At the DFT (r2SCAN) level, KRh2O4 (space group Pm) shows a ΔE_hull of 30 meV per atom, a cohesive energy per atom of 4.46 eV per atom, a density of states at the Fermi energy of 0.45 per eV per atom, a band-structure Sommerfeld coefficient γ_band of 7.35 mJ/(mol K²) and a mass density of 5.10 g/cm^3.

According to PBEsol+DMFT, ZnV2S6 (space group C2/m) has a linear specific heat coefficient γ of 13.545 mJ/(mol K²).

At the r2SCAN+U+rVV10 level, CsSrMn2Br8 (space group P-3) shows a ΔE_hull of 125 meV per atom, a density of states at the Fermi energy of 0.79 per eV per atom, a band-structure Sommerfeld coefficient γ_band of 22.3 mJ/(mol K²) and a mass density of 3.89 g/cm^3.

At the DFT (r2SCAN) level, ScCo6Ga5 (space group Cmmm) shows a ΔE_hull of 39 meV per atom, a cohesive energy per atom of 4.13 eV per atom, a density of states at the Fermi energy of 0.30 per eV per atom, a band-structure Sommerfeld coefficient γ_band of 8.4 mJ/(mol K²) and a mass density of 8.49 g/cm^3.

At the DFT (r2SCAN) level, Pd2CuIn (space group P4/mmm) shows a wavenumber of the lowest-lying optical phonon at the Brillouin zone centre (negative if imaginary) of 110.2 cm⁻¹, an average linear thermal expansion coefficient at 300 K of 13.79 ×10⁻⁶ K⁻¹, a Grüneisen γ(300 K) of 2.403, a constant-pressure heat capacity at 300 K of 99.64 J/(mol K) and a standard entropy at 298.15 K of 151.28 J/(mol K).

According to DFT (r2SCAN), Mg3Pd4In (space group I4/mmm) has a ΔE_hull of 4 meV per atom, a cohesive energy per atom of 3.70 eV per atom, a density of states at the Fermi energy of 0.38 per eV per atom, a band-structure Sommerfeld coefficient γ_band of 7.12 mJ/(mol K²) and a mass density of 7.88 g/cm^3.

At the DFT (r2SCAN) level, La2Cu3Ga2 (space group C2/m) shows a ΔE_hull of 69 meV per atom, a cohesive energy per atom of 3.98 eV per atom, a density of states at the Fermi energy of 0.73 per eV per atom, a band-structure Sommerfeld coefficient γ_band of 12.11 mJ/(mol K²) and a mass density of 6.87 g/cm^3.

According to DFT (r2SCAN), Sr2PtInO6 (space group P21/c) has a S_vib(50 K) of 18 J/(mol K), a S_vib(100 K) of 67 J/(mol K), a S_vib(200 K) of 162 J/(mol K), a S_vib(298 K) of 238 J/(mol K), a S_vib(600 K) of 394 J/(mol K) and a S_vib(1000 K) of 518 J/(mol K).

According to r2SCAN, harmonic, at constant volume, Ru9Be3O4 (space group P3m1) has a harmonic vibrational heat capacity at 298 K calculated with r2SCAN of 301 J/(mol K).

According to r2SCAN, harmonic, HfTaN2 (space group Pbcm) has an upper edge divided by lower edge of the lowest-frequency gap in the r2SCAN phonon spectrum (set to 1 without a gap) of 1.91, a zero-point energy (r2SCAN) of 65.2 meV per atom and an entropy of lattice vibrations at 298 K at the r2SCAN level of 80.8 J/(mol K).

According to DFT (r2SCAN), amorphous Zr51Y49 (remark: a learned potential made the glass; some cells are partly ordered) has a DOS at E_F of 1.2 per eV per atom and a bare Sommerfeld coefficient of 3.4 ×10⁻⁴ k_B/K per atom.

According to DFT (r2SCAN), ScInO3 (space group R-3) has a heat capacity C_v at 50 K of 11.0 J/(mol K), a heat capacity C_v at 100 K of 35.5 J/(mol K), a heat capacity C_v at 200 K of 77.0 J/(mol K), a heat capacity C_v at 298 K of 97.5 J/(mol K), a heat capacity C_v at 600 K of 116.5 J/(mol K) and a heat capacity C_v at 1000 K of 121.5 J/(mol K).

At the PBEsol+DMFT level, CoMn (space group P3m1) (+2.4% biaxial strain in the (10-10) plane, other dimensions held) shows a linear specific heat coefficient γ of 15.520 mJ/(mol K²).

According to PET-MAD, harmonic, on a structure that the potential relaxed and DFT didn't, SrAgAl (space group Pmma) has an upper-to-lower edge frequency ratio of the lowest phonon band gap (machine-learning potential, 1 if no gap) of 1.07, a vibrational zero-point energy calculated with a machine learning force field of 23.3 meV per atom and a harmonic lattice entropy at 298 K from ML force field phonons of 122.7 J/(mol K).

At the DFT (r2SCAN) level, ZnIn (space group Pm-3m) shows a ΔE_hull of 181 meV per atom, a cohesive energy per atom of 1.76 eV per atom, a density of states at the Fermi energy of 0.37 per eV per atom, a band-structure Sommerfeld coefficient γ_band of 1.76 mJ/(mol K²) and a mass density of 7.23 g/cm^3.

At the DFT (r2SCAN) level, full-Heusler Co2ZrGa (space group Fm-3m) shows a ΔE_hull of 0.0 meV per atom, a cohesive energy per atom of 4.93 eV per atom, a density of states at the Fermi energy of 0.25 per eV per atom, a band-structure Sommerfeld coefficient γ_band of 2.32 mJ/(mol K²) and a mass density of 8.29 g/cm^3.